Simulation summary

BaLaPd2P2 (P-3m1), (0001) in-plane biaxial strain of -3.6%
functional: DFT-PBEsol
average DOS within approximately ±0.2 eV of the Fermi level: 0.306 states/eV per atom
strain energy: 42.00 meV/atom
average in-plane stress (tensile positive): -8.679 GPa

Si2C3 (Imm2), at a pressure of 3 GPa
functional: rev-vdW-DF2
average DOS within approximately ±0.2 eV of the Fermi level: 0.169 states/eV per atom